When A15 AuNb3 is calculated with TM, the unit cell volume (8 atoms) is 140.1 Å³ and the volume per atom is 17.51 Å³.
When AlInNa2S4 in No. 82 is calculated with vdW-DF3-opt2, the unit cell volume is 388.0 Å³, the number of formula units Z is 2 and the volume per atom is 24.25 Å³.
When CoAsO4 in No. 109 is calculated with r²SCAN+U, the unit-cell volume is 214.6 Å³ and the number of formula units Z is 4.
When Sn2Ag2Sr in No. 139 is calculated with r2SCAN, the conventional cell volume is 256.7 Å³ and the number of atoms in the cell is 10.
We ran r2SCAN on GaMg3 in No. 221 and found that its conventional cell volume is 79.98 Å³, its number of atoms in the cell is 4 and its volume per atom is 20.00 Å³.
We ran r2SCAN on Ir5Zr2MgB2 in No. 127 and found that its volume of the unit cell is 278.0 Å³ and its number of formula units Z is 2.
We ran PBEsol on ordered Sc0.2Ga0.8N in No. 119 and found that its unit cell volume is 238.4 Å³ and its number of atoms in the cell is 20.
We ran MACE-MPA-0 (machine-learned potential) on Cs4LiAgV2O8 in Cm and found that its unit cell volume (Z = 2) is 676.9 Å³.